Computed values

We ran r²SCAN+rVV10 on the 119Sn nuclear gamma resonance (NGR) spectrum of Ba2SnTe2F2 (P-4m2, No. 115) and found that its isomer shift (IS) at the Sn site relative to CaSnO3 or SnO2 is 3.79 mm/s, its QS(Sn) is 0.29 mm/s, its electric field gradient Vzz at Sn is -3.51 ×10²¹ V/m² and its tin electric field gradient (EFG) asymmetry parameter is 0.00.
When the 119Sn nuclear gamma resonance (NGR) spectrum of rubidium beryllium tin telluride Rb2BeSnTe4 (Fddd, No. 70) is calculated with r²SCAN+rVV10, the isomer shift (IS) at the Sn site relative to CaSnO3 or SnO2 is 1.73 mm/s, the QS(Sn) is 0.06 mm/s, the electric field gradient Vzz at Sn is -0.68 ×10²¹ V/m² and the tin electric field gradient (EFG) asymmetry parameter is 0.63.
When the 119Sn nuclear gamma resonance (NGR) spectrum of Cu2MnSnSeS3 (Cm, No. 8) is calculated with r2SCAN, the isomer shift (IS) at the Sn site relative to CaSnO3 or SnO2 is 1.71 mm/s, the QS(Sn) is 0.15 mm/s, the electric field gradient Vzz at Sn is -1.76 ×10²¹ V/m² and the tin electric field gradient (EFG) asymmetry parameter is 0.28.
We ran r2SCAN on the 119Sn Mössbauer spectrum of ZnIn14Sn (P4/mmm) and found that its isomer shift (IS) at the Sn site relative to CaSnO3 or SnO2 is 2.85 mm/s, its QS(Sn) is 0.20 mm/s, its electric field gradient Vzz at Sn is -2.42 ×10²¹ V/m² and its tin electric field gradient (EFG) asymmetry parameter is 0.00.
When the 119Sn nuclear gamma resonance (NGR) spectrum of Sc3CoIr2Sn3 intermetallic (P-62m, No. 189) is calculated with r2SCAN, the isomer shift (IS) at the Sn site relative to CaSnO3 or SnO2 is 1.61 mm/s, the QS(Sn) is -1.05 mm/s, the electric field gradient Vzz at Sn is 12.5 ×10²¹ V/m² and the tin electric field gradient (EFG) asymmetry parameter is 0.35.
We ran r2SCAN on the 119Sn nuclear gamma resonance (NGR) spectrum of MgNiIrSn intermetallic (F-43m, No. 216) and found that its isomer shift (IS) at the Sn site relative to CaSnO3 or SnO2 is 1.13 mm/s and its QS(Sn) is 0.00 mm/s.
When the 119Sn nuclear gamma resonance (NGR) spectrum of Ba2Zn2Sn intermetallic (Cmmm, No. 65) is calculated with r2SCAN, the isomer shift (IS) at the Sn site relative to CaSnO3 or SnO2 is 2.11 mm/s, the QS(Sn) is 1.59 mm/s, the electric field gradient Vzz at Sn is -18.8 ×10²¹ V/m² and the tin electric field gradient (EFG) asymmetry parameter is 0.35.
We ran r2SCAN on the 119Sn nuclear gamma resonance (NGR) spectrum of La2In2Sn intermetallic (Cmcm, No. 63) and found that its isomer shift (IS) at the Sn site relative to CaSnO3 or SnO2 is 1.90 mm/s, its QS(Sn) is 0.84 mm/s, its electric field gradient Vzz at Sn is -10.2 ×10²¹ V/m² and its tin electric field gradient (EFG) asymmetry parameter is 0.13.
We ran r2SCAN on the 119Sn Mössbauer spectrum of Au8SnSb2 (P-1) and found that its isomer shift (IS) at the Sn site relative to CaSnO3 or SnO2 is 2.38 mm/s, its QS(Sn) is -0.88 mm/s, its electric field gradient Vzz at Sn is 9.93 ×10²¹ V/m² and its tin electric field gradient (EFG) asymmetry parameter is 0.64.
When the 119Sn nuclear gamma resonance (NGR) spectrum of Y3NiAl3Sn2 intermetallic (P-62m, No. 189) is calculated with r2SCAN, the isomer shift (IS) at the Sn site relative to CaSnO3 or SnO2 is 1.81 mm/s, the QS(Sn) is 1.31 mm/s, the electric field gradient Vzz at Sn is -15.8 ×10²¹ V/m² and the tin electric field gradient (EFG) asymmetry parameter is 0.00.
When the 119Sn nuclear gamma resonance (NGR) spectrum of lanthanum silver tin selenide LaAgSnSe3 (P21/m, No. 11) is calculated with r²SCAN+rVV10, the isomer shift (IS) at the Sn site relative to CaSnO3 or SnO2 is 3.85 mm/s, the QS(Sn) is 0.68 mm/s, the electric field gradient Vzz at Sn is -8.16 ×10²¹ V/m² and the tin electric field gradient (EFG) asymmetry parameter is 0.05.
We ran r2SCAN on the 119Sn nuclear gamma resonance (NGR) spectrum of Ba2In3Sn intermetallic (Cm, No. 8) and found that its isomer shift (IS) at the Sn site relative to CaSnO3 or SnO2 is 2.16 mm/s, its QS(Sn) is 0.48 mm/s, its electric field gradient Vzz at Sn is -5.36 ×10²¹ V/m² and its tin electric field gradient (EFG) asymmetry parameter is 0.70.
When the 119Sn nuclear gamma resonance (NGR) spectrum of RbSnCl2F (P21/m, No. 11) is calculated with r²SCAN+rVV10, the isomer shift (IS) at the Sn site relative to CaSnO3 or SnO2 is 3.67 mm/s, the QS(Sn) is 1.61 mm/s, the electric field gradient Vzz at Sn is -19.3 ×10²¹ V/m² and the tin electric field gradient (EFG) asymmetry parameter is 0.18.
We ran r2SCAN on the 119Sn nuclear gamma resonance (NGR) spectrum of Mg2Ir3Sn intermetallic (R-3m, No. 166) and found that its isomer shift (IS) at the Sn site relative to CaSnO3 or SnO2 is 1.43 mm/s, its QS(Sn) is 1.64 mm/s, its electric field gradient Vzz at Sn is -19.8 ×10²¹ V/m² and its tin electric field gradient (EFG) asymmetry parameter is 0.00.
We ran r2SCAN on the 119Sn Mössbauer spectrum of Nb6VSn (Cmmm) and found that its isomer shift (IS) at the Sn site relative to CaSnO3 or SnO2 is 1.44 mm/s, its QS(Sn) is 0.68 mm/s, its electric field gradient Vzz at Sn is -8.17 ×10²¹ V/m² and its tin electric field gradient (EFG) asymmetry parameter is 0.17.
When the 119Sn nuclear gamma resonance (NGR) spectrum of Sc2Pt2Sn intermetallic (P4/mbm, No. 127) is calculated with r2SCAN, the isomer shift (IS) at the Sn site relative to CaSnO3 or SnO2 is 1.76 mm/s, the QS(Sn) is -0.66 mm/s, the electric field gradient Vzz at Sn is 7.98 ×10²¹ V/m² and the tin electric field gradient (EFG) asymmetry parameter is 0.00.